DFT results

Cs2KLaF6 [P21/c] / r2SCAN meta-GGA / cell volume 453.6 Å³ / number of atoms in the cell 20